Simulation summary

crystal  space group  functional  volume [Å³ per atom]
NaTmMo2O8  I-4  r2SCAN meta-GGA  12.2